Eu2(CN2)Br2 (C2/m) by DFT (r2SCAN) => field gradient Vzz (N) 1.40 ×10²¹ V/m², field gradient's asymmetry (N) 0.19, quadrupole coupling size (N) 0.691 MHz, highest NQR line (N) 0.551 MHz, field gradient Vzz (Br) 2.06 ×10²¹ V/m², field gradient's asymmetry (Br) 0.70